Simulation summary

Crystal  Space group  Functional  Result
MgZn2Hg3Se4Te2  Cm  PBEsol  unit-cell volume (24 atoms) 669.0 Å³; volume per atom 27.88 Å³
InAl3Se4  No. 221  SOGGA  cell volume 166.0 Å³; number of formula units Z 1; volume per atom 20.75 Å³
AuTaTiB  No. 63  PBEsol  unit-cell volume (16 atoms) 218.7 Å³
Ru4CoNi5  P2/m  MACE-MPA-0 (machine-learned potential)  volume of the conventional unit cell (10 atoms) 123.6 Å³; volume per atom 12.36 Å³
ZnFe2RuC  No. 123  TM  unit-cell volume 56.67 Å³; number of formula units Z 1
cadmium telluride (CdTe)  No. 186  LDA  cell volume V (12 atoms) 398.2 Å³; volume per atom 33.18 Å³
3R-MoS2  R3m  r2SCAN+D3(BJ)  unit cell volume (hexagonal axes) 160.6 Å³; number of formula units Z 3; volume per atom 17.85 Å³
monoclinic hafnium dioxide  -  PET-OMat-S (machine-learned potential)  volume of the conventional unit cell (Z = 4) 140.1 Å³
Ba7MnAl16O32  P1  r²SCAN  cell volume V (Z = 1) 825.4 Å³
Pd2Co3Fe  No. 156  r²SCAN  unit-cell volume 75.75 Å³; number of formula units Z 1
rock-salt zirconium monocarbide  -  r²SCAN  cell volume 104.6 Å³; number of atoms in the cell 8
AcGe  No. 63  r²SCAN  volume of the conventional unit cell 242.2 Å³; number of atoms in the cell 8